Simulation summary

Within DFT-PBEsol, TiNi2SiGe (Fmm2) is found to have a volume of 13.2 Å³ per atom.
Within HISS, Ca2VO3 (Immm) (-0.8% uniaxial strain along [010]) is found to have a volume of 12.2 Å³ per atom.